titanium ruthenium silicide (TiRu₅Si₄) [P4/mmm], point defect Bi_Si (site 2 of 2), 1 in every 16 substituted
functional: r²SCAN+D3(BJ)
N(E) within ~0.4 eV of E_F: 0.262 states/eV per atom